{"compound": "tetragonal Ag2 Cu1", "space_group": "I4/mcm", "method": "hybrid DFT (HSE06)", "V/N [Å³ per atom]": 16.3}
{"compound": "orthorhombic Cd1 O8 Pb2 U1", "space_group": "Cmmm", "method": "DFT (r2SCAN)", "energy separation between the two highest valence bands [eV]": 0.11}
{"compound": "orthorhombic Ca1 Se4 Y3", "space_group": "Cmmm", "method": "DFT (r2SCAN)", "ε2^inter(0.5 eV)": 55, "ε2^inter(0.75 eV)": 11, "ε2^inter(1 eV)": 3.8, "ε2^inter(1.25 eV)": 2.2, "ε2^inter(1.5 eV)": 1.7, "ε2^inter(2 eV)": 1.4}
{"compound": "CdMnSe2", "space_group": "Cm", "system": "+0.8% biaxial strain in the (001) plane", "method": "DFT (r2SCAN)", "a [Å]": 7.383, "lattice parameter b [Å]": 4.293, "unit-cell edge length c [Å]": 7.307, "ρ [g/cc]": 4.953, "mean distance to the closest neighbouring atom [Å]": 2.572, "shortest center-to-vertex distance in the Mn coordination polyhedron [Å]": 2.540}
{"compound": "tetragonal Ag2 Au9 Sb1", "space_group": "P4/mmm", "method": "DFT (r2SCAN)", "Ag 4d partial density of states at the Fermi level per eV per Ag atom": 0.045, "Au 5d partial density of states at the Fermi level per eV per Au atom": 0.083, "Sb 5s partial density of states at the Fermi level per eV per Sb atom": 0.041, "Sb 5p partial density of states at the Fermi level per eV per Sb atom": 0.53}
{"compound": "tetragonal Ag3 Ge1 Sr1", "space_group": "P4/nmm", "method": "DFT (r2SCAN)", "zz component of the Sr electric-field-gradient tensor in its principal axis system [×10²¹ V/m²]": 0.70, "strontium electric field gradient (EFG) asymmetry parameter": 0.00, "Sr quadrupolar coupling magnitude [MHz]": 5.19, "highest NQR transition frequency for Sr [MHz]": 0.865, "zz component of the Ge electric-field-gradient tensor in its principal axis system [×10²¹ V/m²]": 4.58, "germanium electric field gradient (EFG) asymmetry parameter": 0.00}
{"compound": "Zn3In2Te6", "space_group": "R3", "method": "r²SCAN + SOC", "remark": "The undoped crystal's own electrons and holes change the coefficient by 10 μV/K or more up to 10¹⁸ per cm³ at 900 K, and the second set's often at heavier doping and lower temperature too. Those values hang on the gap, and on giving electrons and holes the same relaxation time. r2SCAN usually makes a gap too narrow. HSE06 gives these bands a gap of 1.25 eV", "intrinsic Seebeck coefficient at 600 K [μV/K]": -458, "intrinsic Seebeck coefficient at 900 K [μV/K]": -255}
{"compound": "tetragonal Ca1 Co1 Sn1", "space_group": "P4/nmm", "method": "DFT (r2SCAN)", "density of states within about 0.2 eV of the Fermi energy [states/eV per atom]": 0.549, "electron spin polarization in an energy window around EF [%]": -13.37, "maximum local spin moment [μB]": 1.688}